Calculations on Nb2O2IBr3 (space group P1) with CHGNet 0.3.0+D3(BJ) (machine-learned potential) yield a volume of the unit cell of 187.8 Å³, a number of formula units Z of 1 and a volume per atom of 23.47 Å³.
With revTPSS, we obtain for Cs2SnCl4I2 (space group I4/mmm) a volume of the unit cell of 684.5 Å³ and a number of formula units Z of 2.
With r²SCAN, we obtain for Zr3Pd4Bi4 (space group I-42m) a volume of the unit cell (Z = 2) of 534.4 Å³.
With HSE, we obtain for SrPtSn (space group P4/nmm) a volume of the unit cell of 163.1 Å³, a number of formula units Z of 2 and a volume per atom of 27.18 Å³.
Calculations on ordered Mg0.25Cd0.25Zn0.5Te (space group P3m1) with PET-OMat-S (machine-learned potential) yield a volume of the unit cell of 259.6 Å³ and a number of atoms in the cell of 8.
With r²SCAN, we obtain for Sc3InN4 (space group Cmmm) a volume of the unit cell of 188.5 Å³ and a number of formula units Z of 2.
Calculations on NbCrB2 (space group Amm2) with vdW-DF-cx yield a volume of the unit cell of 78.69 Å³ and a number of atoms in the cell of 8.
With GGA-PBEsol, we obtain for BaYAuTe3 (space group Cmcm) a volume of the unit cell of 736.2 Å³ and a number of formula units Z of 4.